{"formula": "Cu5Te2S2", "sg": "C2/m", "xc": "r²SCAN", "real part of the dielectric function at 633 nm": -1.9, "imaginary part of the dielectric function at 633 nm": 14}
{"formula": "PdKPS4", "sg": "I4/mcm", "xc": "r²SCAN with spin–orbit coupling", "energy separation of the spin-split valence bands [meV]": 0.00, "valence-band spin-splitting constant [eV Å]": 0.00, "spin-orbit-induced spin splitting in the conduction band [meV]": 0.00, "conduction-band spin-splitting coefficient α [eV Å]": 0.00}
{"formula": "SnTa2S2Se4", "sg": "P3m1", "xc": "rev-vdW-DF2", "reflectivity R(λ = 589 nm) [%]": 30.62, "refractive index n (λ = 589 nm)": 3.422, "k at 589 nm": 0.416, "refractive index n (λ = 193 nm)": 1.957, "k at 193 nm": 2.447}
{"formula": "Al2CuS4", "sg": "I-42m", "xc": "r²SCAN", "λ at the reflectance dip [nm]": 610, "R at the reflectance dip [%]": 8}